Simulation summary

cubic SrCaTi2O6 (space group Fm-3m) by DFT (LDA) => unit cell volume 452.0 Å³, number of formula units Z 4
monoclinic BaBi2 (space group P21/m) by DFT (r2SCAN) => unit cell volume (6 atoms) 230.8 Å³
bcc Fe (space group Im-3m) by BLYP => unit-cell volume 24.36 Å³, number of atoms in the cell 2
monoclinic KRhSeS (space group C2/m) by hybrid DFT (HSE06) => volume of the conventional unit cell (16 atoms) 343.3 Å³
monoclinic SrSeO3 (space group P21/m) by hybrid DFT (HSE06) => unit-cell volume (10 atoms) 155.1 Å³
orthorhombic NbPtGe (space group Pnma) by MS-B86bl => cell volume (12 atoms) 190.0 Å³
La3Bi7 (space group Cmmm) by r²SCAN+rVV10 => unit cell volume (20 atoms) 629.8 Å³
vacancy-ordered double perovskite Cs2PtCl6 by BLYP => unit-cell volume (Z = 4) 1275 Å³
tetragonal In4PN2Sb (space group P-4m2) by hybrid DFT (HSE06) => unit-cell volume 175.1 Å³, number of formula units Z 1
trigonal Hf3PtSe8 (space group P-3m1) by rev-vdW-DF2 => conventional cell volume (12 atoms) 289.6 Å³
tetragonal CaZr2Pt2 (space group I4/mmm) by HSEsol => cell volume (Z = 2) 224.6 Å³, volume per atom 22.46 Å³
hexagonal Y6Ir17 (space group P-6m2) by DFT (r2SCAN) => cell volume V (23 atoms) 412.2 Å³
Cd4PbS4Se (space group R3m) by DFT-PBEsol => volume of the conventional unit cell (hexagonal axes, 30 atoms) 813.2 Å³
wulfenite (PbMoO4) by DFT (r2SCAN) => unit-cell volume 359.0 Å³, number of atoms in the cell 24, volume per atom 14.96 Å³
hexagonal ordered Cs0.5Rb0.5YS2 (space group P-6m2) by r²SCAN+rVV10 => unit-cell volume 222.0 Å³, number of atoms in the cell 8
cubic BaTiO3 (space group Pm-3m) by DFT-PBE => volume of the unit cell 65.69 Å³, number of atoms in the cell 5
orthorhombic Pt2NiGe2 (space group Amm2) by DFT-PBE => unit cell volume 311.3 Å³, number of formula units Z 4
palladosilicide (Pd2Si) by SCAN => volume of the unit cell 124.6 Å³, number of atoms in the cell 9
Pd (space group Fm-3m) by PW91 => volume of the unit cell 60.93 Å³, number of atoms in the cell 4, volume per atom 15.23 Å³
rhombohedral Sc2PN (space group R-3m) by N12 => unit cell volume (hexagonal axes) 166.7 Å³, number of atoms in the cell 12
trigonal WMoGeSi (space group P3m1) by DFT (r2SCAN) => unit cell volume 61.20 Å³, number of formula units Z 1
normal spinel Mg2SnO4 (space group Fd-3m) by PW91 => unit cell volume 649.3 Å³, number of atoms in the cell 56, volume per atom 11.60 Å³
ZrNbN2 (space group P-6m2) by MACE-MPA-0 (machine-learned potential) => cell volume V (4 atoms) 45.64 Å³
cubic RuNiAl2 (space group Fm-3m) by DFT-PBEsol => conventional cell volume 199.1 Å³, number of formula units Z 4
tetragonal KBaI3 (space group P4/mbm) by PET-MAD-S 1.6 (machine-learned potential) => unit cell volume 543.3 Å³, number of atoms in the cell 10
trigonal W2ZrTiN4 (space group P3m1) by DFT (r2SCAN) => unit cell volume 83.30 Å³, number of formula units Z 1
trigonal HfNb2Mo3N6 (space group P312) by DFT (LDA) => unit cell volume 123.0 Å³, number of formula units Z 1, volume per atom 10.25 Å³
tetragonal CoNi2Pd2Cu3 (space group P4mm) by PET-OMat-S (machine-learned potential) => unit-cell volume (Z = 1) 99.16 Å³, volume per atom 12.39 Å³
BaSrF2Br2 (space group R-3m) by vdW-DF-C09 => volume of the unit cell (hexagonal axes, 18 atoms) 469.7 Å³, volume per atom 26.09 Å³
SC16 GaAs (space group Pa-3) by GFN1-xTB (tight binding) => volume of the conventional unit cell 353.2 Å³, number of atoms in the cell 16
orthorhombic B4AlSb2PAs2 (space group Imm2) by DFT (r2SCAN) => conventional cell volume (20 atoms) 335.2 Å³
tetragonal Rh8PdPt (space group P4/m) by DFT (r2SCAN) => unit cell volume 139.9 Å³, number of formula units Z 1